{"compound": "WC-type hafnium monosulfide", "space_group": "P6̄m2", "method": "r²SCAN", "solar energy absorption of an opaque layer [%]": 53, "T_lum (film thickness 10 nm) [%]": 23, "hyperbolic bandwidth [eV]": 0.00, "⟨ε2^inter⟩ (800–2500 nm)": 14}
{"compound": "CsY2TlSe4", "space_group": "P-6m2", "system": "-0.5% uniaxial strain along [0001]", "method": "optB88-vdW", "mean atomic volume [Å3/atom]": 30.6}
{"compound": "LiNbO₂(0001) on an As₂O₅(101) substrate", "method": "r²SCAN+rVV10 with HSE06 band edges", "VBO (LiNbO₂ − As₂O₅) [eV]": 3.73, "CBO (LiNbO₂ − As₂O₅) [eV]": 2.30}
{"compound": "CaSi₂B₂O₈", "space_group": "P1̄", "method": "r²SCAN", "conduction-band effective mass [m0]": 0.97}
{"compound": "Ba₂SrF₆", "space_group": "Immm", "system": "at a temperature of 300 K", "method": "r²SCAN", "κL,a [W m-1 K-1]": 5.1, "κ_lat (b axis) [W m-1 K-1]": 4.8, "κ_lat (c axis) [W m-1 K-1]": 4.7}
{"compound": "Y₂MgMnO₆", "space_group": "P2₁/c", "method": "r²SCAN+U", "θCW [K]": 1.1}
{"compound": "ReO3-type scandium trifluoride", "method": "r²SCAN", "shear modulus [GPa]": 44, "Young modulus [GPa]": 115}
{"compound": "Hf₂Zn₃(0 1 0) slab", "space_group": "Cmcm", "method": "r²SCAN", "E_surf [J m-2]": 1.79}
{"compound": "BAl₃P₃Sb", "space_group": "P3m1", "method": "GGA-PBEsol", "lowest optical-branch frequency at the BZ center (negative for an imaginary mode) [cm⁻¹]": 48.69}
{"compound": "NbNiAs", "space_group": "Pnma", "method": "r²SCAN", "shear modulus [GPa]": 79, "Young modulus [GPa]": 209}
{"compound": "Al(NO₃)₃·6H₂O", "space_group": "C2/c", "method": "r²SCAN+rVV10 shifted to the HSE06 gap", "photon energy at which the direct absorption coefficient reaches 1 μm⁻¹ [eV]": 5.76, "theoretical absorption edge offset above Eg [eV]": 0.06, "photon energy at which the direct absorption coefficient reaches 10 μm⁻¹ [eV]": 6.84, "direct contribution to the absorption coefficient at 589 nm [per μm]": 0.00, "ideal solar cell efficiency for a 0.5 μm thick absorber with direct absorption only [%]": 0.0}
{"compound": "wurtzite gallium(III) nitride", "system": "(101̄0)-plane biaxial strain: +1%", "method": "PBEsol on HSE06 bands with spin–orbit coupling", "orientation-averaged electron mobility at room temperature [cm²/Vs]": 1857, "μn (∥ strain plane, avg., 300 K) [cm²/Vs]": 1869, "electron mobility perpendicular to the strained plane at room temperature [cm²/Vs]": 1832, "μh (300 K, directional average) [cm²/Vs]": 105.9, "average hole mobility in the strained plane at room temperature [cm²/Vs]": 55.35, "μh (300 K, perpendicular to the strained plane) [cm²/Vs]": 207.0, "lab value": "unstrained GaN (hexagonal, P63mc): electron mobility 0.12 m²/(V s) (300 K), hole mobility 10 cm²/(V s) (300 K)"}
{"compound": "Ir₂Al₃", "space_group": "P3̄m1", "method": "r²SCAN", "interband imaginary permittivity ε″ at 0.5 eV": 30, "interband imaginary permittivity ε″ at 0.75 eV": 20, "interband imaginary permittivity ε″ at 1 eV": 16, "interband imaginary permittivity ε″ at 1.25 eV": 27, "interband imaginary permittivity ε″ at 1.5 eV": 19, "interband imaginary permittivity ε″ at 2 eV": 14}
{"compound": "SnSeTe", "space_group": "I2₁2₁2₁", "system": "lattice fixed to that of GeSeTe", "method": "TASK", "theoretical electronic band gap [eV]": 1.22}
{"compound": "defect chalcopyrite CdGa2Se4", "space_group": "I-4", "system": "at 300 K", "method": "r²SCAN+rVV10", "median mean free path Λ of thermal energy carriers [nm]": 87, "median speed of heat-carrying phonons [km/s]": 1.9, "median phonon scattering time for heat-carrying modes [ps]": 37}
{"compound": "Mg4IrPtIn2", "space_group": "P-6m2", "method": "r²SCAN", "theoretical electronic band gap [eV]": 0.00}